[r²SCAN] Co2GeNb2Si (space group R3m): mass density = 7.51 g/cc, energy relative to the most stable decomposition products = 33 meV atom⁻¹, E_coh = 5.71 eV atom⁻¹
[PBE] molybdenum manganese boride MoMn2B4 (space group Immm): mass density = 6.94 g/cc, energy relative to the most stable decomposition products = 5 meV atom⁻¹, E_coh = 6.05 eV atom⁻¹, total DOS at the Fermi energy = 0.31 per eV per atom
[r²SCAN] C2NV4 (space group P2/c), no spin: mass density = 5.81 g/cc, E_coh = 6.33 eV atom⁻¹, total DOS at the Fermi energy = 0.691 per eV per atom
[r²SCAN] Mg3NSb (space group P63/mmc): mass density = 3.88 g/cc, energy relative to the most stable decomposition products = 161 meV atom⁻¹, E_coh = 3.09 eV atom⁻¹, total DOS at the Fermi energy = 0.12 per eV per atom
[r²SCAN] LiNbSi2O7·3H2O (space group P1): mass density = 2.77 g/cc, E_coh = 5.02 eV atom⁻¹
[r²SCAN] sodium magnesium arsenide NaMgAs (space group P4/nmm): mass density = 2.96 g/cc, energy relative to the most stable decomposition products = -96 meV atom⁻¹, E_coh = 2.68 eV atom⁻¹
[r2SCAN+U] potassium yttrium titanium oxide KYTi2O6 (space group Pmc21): mass density = 4.58 g/cc, energy relative to the most stable decomposition products = 7 meV atom⁻¹
[r2SCAN+rVV10] BrCaI2K (space group Cmcm): mass density = 3.75 g/cc, energy relative to the most stable decomposition products = -4 meV atom⁻¹, E_coh = 3.44 eV atom⁻¹
[r2SCAN+rVV10] barium aluminum germanide BaAlGe (space group P-6m2): mass density = 4.67 g/cc, energy relative to the most stable decomposition products = -18 meV atom⁻¹, E_coh = 3.93 eV atom⁻¹, total DOS at the Fermi energy = 0.46 per eV per atom
[r²SCAN] intermetallic YNiZn4 (space group P-6m2): mass density = 7.19 g/cc, E_coh = 2.82 eV atom⁻¹, total DOS at the Fermi energy = 0.51 per eV per atom
[r²SCAN] C2Mg3O4Ti5 (space group P3m1): mass density = 4.35 g/cc, E_coh = 5.92 eV atom⁻¹, total DOS at the Fermi energy = 0.208 per eV per atom
[r²SCAN] HfPtSi (space group F-43m): mass density = 11.92 g/cc, E_coh = 6.68 eV atom⁻¹
[vdW-DF-cx] strontium lead chloride SrPb2Cl6 (space group P31m): mass density = 5.25 g/cc, energy relative to the most stable decomposition products = 5 meV atom⁻¹
[PBE] vanadium silicide VSi (space group I41/amd): mass density = 4.92 g/cc, E_coh = 5.36 eV atom⁻¹, total DOS at the Fermi energy = 0.64 per eV per atom
[r2SCAN+U+rVV10] manganese titanium bromide MnTiBr5 (space group P-1): mass density = 4.28 g/cc, energy relative to the most stable decomposition products = 7 meV atom⁻¹
[r²SCAN] HfH (space group P42/mmc): mass density = 12.05 g/cc, energy relative to the most stable decomposition products = -13 meV atom⁻¹, E_coh = 4.79 eV atom⁻¹, total DOS at the Fermi energy = 0.36 per eV per atom